Formula  Space group  Method  Result
Y₆AlSe₃S₂  C2/m, no. 12  DFT (r2SCAN)  unit cell volume 567.1 Å³; number of formula units Z 2
SrY₂BeO₅  P1̄, no. 2  DFT (r2SCAN)  unit cell volume (Z = 2) 245.7 Å³; volume per atom 13.65 Å³
C₄H₈Br₂N₄  P2₁/c, no. 14  r²SCAN+rVV10  unit-cell volume (Z = 4) 821.5 Å³
rock-salt YbS  Fm-3m  PBEsol, at 300 K with vibrations, on the crystal relaxed again in that  conventional cell volume (Z = 4) 165.5 Å³
Sb₂FeAlO₆  C2/m, no. 12  MACE-MPA-0 (machine-learned potential)  volume of the conventional unit cell (20 atoms) 245.4 Å³
Ni₄Cu₂Ag₂InSn₃  Imm2, no. 44  DFT (r2SCAN)  volume of the unit cell (24 atoms) 416.0 Å³
GdPdP  P63/mmc  DFT (r2SCAN)  volume of the unit cell (Z = 2) 115.2 Å³
Mg₂NiAl₃  P6₃/mmc, no. 194  PET-OMat-S (machine-learned potential)  cell volume V (Z = 2) 197.1 Å³; volume per atom 16.42 Å³